First-principles data

We ran DFT-HSE06 on beta-gallium sesquioxide (-1.6% uniaxial strain parallel to [100]) and found that its calculated band gap is 4.15 eV. As measured, unstrained Ga2O3 (C2/m) has a band gap of 4.9 eV (bulk).

When Sr₂AgPuO₆ (No. 12) is calculated with DFT-r2SCAN, the energy above hull is 26 meV/atom, the cohesive energy is 5.15 eV/atom, the density is 6.88 g/cm³ and the formation energy with spin-orbit coupling is -2.539 eV/atom.

When Ga₃BN₂P₂ (No. 156) (with the lattice vectors of Al₃BN₂P₂) is calculated with DFT-HSE06, the calculated band gap is 0.00 eV.

We ran r2SCAN+rVV10 on Cd2TeS (P3m1) and found that its density is 5.39 g/cm³, its energy above competing phases is 52 meV/atom and its cohesive energy is 2.66 eV/atom.

We ran DFT-HSE06 on the Bi_Sb defect (7-fold site) in Ba₅Sb₄ (No. 14) (1-in-16 replacement) and found that its substitution energy is 0.31 eV.

We ran DFT-r2SCAN on Sc₆CuZn₅ (No. 65) and found that its unscreened plasma energy of free electrons is 4.43 eV, its least unscreened plasma energy over polarisations is 4.33 eV, its lowest plasmon is 13.32 eV, its sunlight absorbed by an opaque piece is 48 %, its daylight through a 10 nm film is 31 % and its width of hyperbolic range is 0.00 eV.

When C12H8CuI2N2O4 (P21/c) is calculated with r2SCAN+rVV10, the gap slope with pressure is -29.0 meV/GPa, the calculated gap slope with log volume is 0.44 eV, the calculated least direct gap slope with log volume is 0.32 eV and the hydrostatic bulk modulus is 15.1 GPa.

We ran DFT-r2SCAN on Rb₂LiIrO₆ (No. 225) (remark: doubtful) and found that its hole mass (harmonic mean over directions) is 2.575 m_e.

We ran r2SCAN+U and HSE06 on AgV₂(PO₄)(P₂O₇) (No. 15) and found that its electronic permittivity is 3.27, its ionic permittivity is 8.12, its refractive index is 1.81, its birefringence is 0.096, its reflectance below the gap is 0.083 and its electronic polarisability is 20.4 Å³ per formula unit.

We ran r2SCAN with HSE06 band edges on the Naᵢ defect in alpha-trisilicon tetranitride (growth conditions giving the lowest defect formation energy) (remark: further charges may be stable) and found that its formation energy with Fermi level in mid gap is 0.27 eV.

When Th2AsON (P3m1) is calculated with r2SCAN+rVV10, the density is 9.56 g/cm³, the energy above competing phases is -25 meV/atom and the cohesive energy is 7.26 eV/atom.

When W₂Ru₃Al₃ (No. 187) (with the lattice vectors of W₂Ru₃Ir₃) is calculated with MS2, the density of states within about 0.2 eV of the Fermi level is 0.629 states/eV per atom.

When K2NiF4-type dicalcium germanate (No. 139) ((001) in-plane biaxial strain of +1.5%) is calculated with TASK, the calculated band gap is 4.78 eV.

When the (010) ε-Ag₃Sn surface (No. 59) (a half layer of AgSn termination above 2 Ag) is calculated with DFT-r2SCAN, the surface energy is 0.82 J/m2.

When MgZrSb (No. 129) is calculated with DFT-r2SCAN, the volume is 23.3 Å³/atom.

We ran r2SCAN+rVV10 on the (100) Li₇BiS₂ surface (No. 12) and found that its surface energy is 0.49 J/m2.